Computed values

When AlSe (R3m) is calculated with rev-vdW-DF2, the net moment is 0.0 μB/atom. We ran GGA-PBEsol on Ca2WSeO8 (P2/c) and found that its volume is 13 Å³/atom. When $\mathrm{La_{Hf}}$–$\mathrm{V_{O}}$ in ordered Hf$_{0.5}$Zr$_{0.5}$O$_{2}$ (Pc) (an ordered alloy) is calculated with PBE0, the transition level above valence band (+2/+1) is 0.84 eV, the transition level above valence band (+1/0) is 4.30 eV, the transition level above valence band (0/-1) is 4.91 eV, the transition level above valence band (-1/-2) is 5.58 eV and the transition level above valence band (-2/-3) is 5.59 eV. We ran r²SCAN on a neutral $\mathrm{V_{Sn}}$ center in ordered MgSn$_{0.5}$Ge$_{0.5}$N$_{2}$ (Pmn2$_{1}$) (Sn-rich) (remark: ends as N on Sn's site beside a vacancy of N) and found that its change of net moment is 0.0 μB. We ran r2SCAN+rVV10 on C$_{34}$H$_{30}$N$_{4}$O$_{2}$ (P-1) and found that its distance to the next valence band is 0.05 eV. When a ZrSSe/Mo$_{x}$W$_{1-x}$Te$_{2}$ (x = 0.25) heterobilayer is calculated with r2SCAN+rVV10 with HSE06 band edges (remark: unreliable, as it has next to no gap), the electron barrier from the lower sheet into the upper is -1.19 eV. We ran r²SCAN on the CeLu$_{2}$MgN$_{4}$ (100) surface (Cmmm) and found that its surface energy is 1.0 J/m2. We ran r²SCAN on ScHf$_{5}$N$_{5}$ (R3m) and found that its net moment is 0.0 μB/atom.